First-principles data

| Formula | Symmetry | Functional | Result |
|---|---|---|---|
| calcite-type magnesium carbonate | - | LDA | unit cell volume (hexagonal axes) 267.8 Å³; number of formula units Z 6 |
| LiCaAlP2 | Pmmm | PET-MAD-S 1.6 (machine-learned potential) | cell volume V (5 atoms) 118.4 Å³ |
| CeFe2Mg3 | P6/mmm | PET-OMat-S (machine-learned potential) | cell volume V 120.2 Å³; number of atoms in the cell 6 |
| Ag2ZnSnS2Se2 | Fmm2 | PET-OMat-S (machine-learned potential) | unit-cell volume 809.6 Å³; number of formula units Z 4 |